First-principles data

Crystal	Symmetry	Theory	ρλ along the worst axis [×10⁻¹⁶ Ω m²]
Pd6LaAs4	P-6m2	r²SCAN	24.1